Calculated properties

Q: What does r2SCAN+U give for tetragonal Co₂CuF₆ (space group P4₂/mnm)?
A: The basal-plane hole effective mass is 16 m_e.

Q: What does r²SCAN give for triclinic Cu₃P₄O₁₄ (space group P1̄)?
A: The m*_h (9° off [101̄]) is 3.7 m_e, the hole effective mass at 16° from the b axis is 7.0 m_e and the m*_h (31° off [11̄1]) is 26 m_e.

Task: estimate the r2SCAN+U result for CoSO4 (space group I-4).
Answer: basal-plane hole effective mass 4.0 m_e and m_h* along c 3.4 m_e

Task: estimate the r2SCAN+rVV10 result for NaInGeTe4 (space group I-4).
Answer: basal-plane hole effective mass 1.1 m_e and m_h* along c 1.3 m_e

Q: What does r²SCAN give for orthorhombic BiLaO₃ (space group Pnma)?
A: The m_h* along c is 1.1 m_e, the hole effective mass along the a axis is 1.1 m_e and the effective hole mass parallel to b is 2.1 m_e.

Q: What does r2SCAN+U give for triclinic IrFeSrO₅ (space group P1̄)?
A: The m_h* (3° from c) is 1.5 m_e and the hole effective mass at 20° from the b axis is 22 m_e.

Q: What does r²SCAN give for tetragonal RbLaGeC₄N₈ (space group I4̄)?
A: The basal-plane hole effective mass is 2.1 m_e and the m_h* along c is 1.1 m_e.

Task: estimate the r²SCAN result for AuPO4 (space group I-4).
Answer: basal-plane hole effective mass 4.0 m_e and m_h* along c 5.4 m_e

Q: What does r2SCAN+U give for monoclinic Mn₆Zn₃O₁₆ (space group P2₁)?
A: The effective hole mass parallel to b is 8.1 m_e, the m*_h (22° off [101]) is 13 m_e and the m*_h (22° off [101̄]) is 24 m_e.

Q: What does r2SCAN+rVV10 give for triclinic AuBr₂ (space group P1̄)?
A: The m_h* (19° from c) is 1.4 m_e, the effective mass of holes at 15° to the ac-plane normal is 2.2 m_e and the hole mass 26° off the bc-plane normal is 4.1 m_e.

Task: estimate the r2SCAN+U+rVV10 result for triclinic VAg₂KBr₆ (space group P1).
Answer: m_h* (7° from c) 0.89 m_e, m*_h (7° off [11̄0]) 1.6 m_e and m*_h (9° off [111̄]) 4.8 m_e

Q: What does r2SCAN+rVV10 give for orthorhombic CdBaGeS₄ (space group Fdd2)?
A: The m_h* along c is 2.4 m_e, the effective hole mass parallel to b is 3.8 m_e and the hole effective mass along the a axis is 6.1 m_e.

Task: estimate the r2SCAN+rVV10 result for tetragonal TiCs₄S₄ (space group P4₂/nmc).
Answer: basal-plane hole effective mass 2.4 m_e and m_h* along c 1.9 m_e

Task: estimate the r2SCAN+rVV10 result for monoclinic RuAgCsCl₆ (space group C2).
Answer: hole effective mass along the a axis 1.8 m_e and m_h* along c 30 m_e

Task: estimate the r²SCAN result for monoclinic AlPt₃KO₈ (space group Cm).
Answer: hole mass 17° off the bc-plane normal 1.9 m_e, effective hole mass parallel to b 4.6 m_e and m_h* (17° from c) 5.7 m_e

Task: estimate the r2SCAN+rVV10 result for C9H19NO7 (space group P1).
Answer: hole mass 16° off the bc-plane normal 14 m_e and m*_h (13° off [11̄1]) 31 m_e

Task: estimate the r²SCAN result for orthorhombic AgRb₂BrF₈ (space group Immm).
Answer: effective hole mass parallel to b 11 m_e and hole effective mass along the a axis 16 m_e

Q: What does r2SCAN+rVV10 give for monoclinic C₁₀H₇BF₂ (space group P2₁/c)?
A: The m_h* along c is 1.5 m_e, the effective hole mass parallel to b is 6.2 m_e and the m_h* normal to the bc plane is 13 m_e.

Q: What does r2SCAN+rVV10 give for Ba4PHS2 (space group Imma)?
A: The hole effective mass along the a axis is 0.37 m_e, the effective hole mass parallel to b is 1.0 m_e and the m_h* along c is 6.1 m_e.

Task: estimate the r²SCAN result for Sr2Ru3O10 (space group P-1).
Answer: m_h* (3° from c) 1.4 m_e and hole effective mass at 3° from the a axis 3.3 m_e

Q: What does r2SCAN+rVV10 give for tetragonal AgBaPoF (space group P4/nmm)?
A: The basal-plane hole effective mass is 0.39 m_e.

Task: estimate the r2SCAN+rVV10 result for monoclinic TiCsSbO₄ (space group P2₁/m).
Answer: m*_h (2° off [101]) 1.4 m_e, m*_h (8° off [101̄]) 2.1 m_e and effective hole mass parallel to b 4.8 m_e

Task: estimate the r2SCAN+rVV10 result for monoclinic SnKH (space group P2₁/m).
Answer: hole effective mass m_h* at 7° from the (001) normal 0.25 m_e, effective hole mass parallel to b 1.5 m_e and hole effective mass at 7° from the a axis 6.9 m_e

Task: estimate the r²SCAN result for Sn(PO4)F (space group Pnma).
Answer: effective hole mass parallel to b 1.9 m_e, m_h* along c 17 m_e and hole effective mass along the a axis 25 m_e

Task: estimate the r²SCAN result for rhombohedral BaSn₄P₆O₂₄ (space group R3̄).
Answer: basal-plane hole effective mass 15 m_e

Q: What does r2SCAN+rVV10 give for CsBaAsSe4 (space group P21/m)?
A: The effective hole mass parallel to b is 0.32 m_e, the hole effective mass at 5° from the a axis is 3.2 m_e and the hole effective mass m_h* at 5° from the (001) normal is 25 m_e.

Task: estimate the r²SCAN result for orthorhombic CuSr₂F₆ (space group Cmce).
Answer: m_h* along c 48 m_e

Q: What does r²SCAN give for trigonal Sc₂CHF (space group P3m1)?
A: The basal-plane hole effective mass is 1.7 m_e and the m_h* along c is 2.3 m_e.

Q: What does r²SCAN give for RbZn2P3O10 (space group C2/c)?
A: The m_h* (5° from c) is 17 m_e.

Q: What does r2SCAN+rVV10 give for C4H14N2O16Se6Zn2 (space group P-1)?
A: The hole effective mass at 6° from the b axis is 3.2 m_e and the hole mass 18° off the bc-plane normal is 8.8 m_e.

Task: estimate the r2SCAN+rVV10 result for MnPd2O6 (space group P-31m).
Answer: basal-plane hole effective mass 2.8 m_e and m_h* along c 4.0 m_e

Q: What does r2SCAN+rVV10 give for tetragonal OsRb₂Br₅Cl (space group I4mm)?
A: The basal-plane hole effective mass is 1.4 m_e.